Task: estimate the HSE result for ZrOSe (P213) (temperature: 300).
Answer: c-axis κ_l at T = 300 K obtained by solving the BTE at the HSE06 level 8.42 W/(m·K)